Calculated properties

* Sc2Te3 (001) (Fddd) on an AlF3 (10-14) (R-3c) substrate: r2SCAN+rVV10 with HSE06 band edges VBO (film − the substrate) 7.85 eV, CBO (film − the substrate) -2.56 eV
* In2O3 (100) (Ia-3) on a HfO2 (001) (Pbca) substrate: r2SCAN+rVV10 with HSE06 band edges VBO (film − the substrate) 0.75 eV, CBO (film − the substrate) -2.66 eV
* Sr3P2O8 (01-12) (R-3m) on an InAs (110) (F-43m) substrate: r2SCAN+rVV10 with HSE06 band edges VBO (film − the substrate) -2.79 eV, CBO (film − the substrate) 4.45 eV
* F-43m AlSb(110) on Fd-3m ZnGa2O4(110): r2SCAN+rVV10 with HSE06 band edges VBO (film − the substrate) 3.71 eV, CBO (film − the substrate) 0.84 eV
* RbF (100) (Fm-3m) on a Ca2AsI (10-14) (R-3m) substrate: r2SCAN+rVV10 with HSE06 band edges VBO (film − the substrate) -5.26 eV, CBO (film − the substrate) 0.374 eV
* InSb (111)A (F-43m) on an Al2O3 (0001) (R-3c) substrate: r2SCAN+rVV10 with HSE06 band edges VBO (film − the substrate) 2.78 eV, CBO (film − the substrate) -5.33 eV
* BeO (10-10) (P63mc) on a Li3NbO4 (100) (I-43m) substrate: r2SCAN+rVV10 with HSE06 band edges VBO (film − the substrate) -0.148 eV, CBO (film − the substrate) 3.96 eV
* Cu2CdSnTe4 (001) (I-42m) on a SiC (100) (F-43m) substrate: r2SCAN+rVV10 with HSE06 band edges VBO (film − the substrate) 2.07 eV, CBO (film − the substrate) 0.36 eV
* RbLuO2 (10-14) (R-3m) on a Ta3N5 (001) (Cmcm) substrate: r2SCAN+rVV10 with HSE06 band edges VBO (film − the substrate) -1.98 eV, CBO (film − the substrate) 0.954 eV
* I-42d AgAlS2(110) on I-42d ZnSiAs2(110), fit 2: r2SCAN+rVV10 with HSE06 band edges (remark: this method missed its lab check) VBO (film − the substrate) -1.37 eV, CBO (film − the substrate) 0.13 eV
* CuAlS2 (101) (I-42d) on a CuGaS2 (101) (I-42d) substrate, coincidence cell 2: r2SCAN+rVV10 with dielectric-dependent hybrid r2SCAN band edges (remark: not checked against measurements) VBO (film − the substrate) -0.40 eV, CBO (film − the substrate) 0.75 eV
* P-3m1 Cs2PtC2(11-20) on I-42d SiO2(110): r2SCAN+rVV10 with HSE06 band edges VBO (film − the substrate) 5.65 eV, CBO (film − the substrate) -0.66 eV